Computed values

[r2SCAN meta-GGA] O3-NaTiO2: cell volume (hexagonal axes, Z = 3) = 127.4 Å³, volume per atom = 10.62 Å³
[mBEEF] La6C2InSb (Fm-3m): unit cell volume = 1115 Å³, number of atoms in the cell = 40
[mBEEF] Ru4IrPtNi2Al8 (#42): cell volume V = 820.4 Å³, number of formula units Z = 4, volume per atom = 12.82 Å³
[SevenNet-l3i5 (machine-learned potential)] GaSbTe3 (#9): unit-cell volume = 719.8 Å³, number of formula units Z = 4
[DFT (PBEsol)] Rb4PtPdC4 (#164): conventional cell volume (10 atoms) = 257.6 Å³
[DFT-LDA] SrHOBr (#156): unit cell volume = 70.71 Å³, number of formula units Z = 1
[r2SCAN+rVV10] Sr2Mg7As6 (#10): conventional cell volume (30 atoms) = 730.5 Å³
[r2SCAN+rVV10] CsBaVSe4 (#11): cell volume V (Z = 2) = 456.1 Å³, volume per atom = 32.58 Å³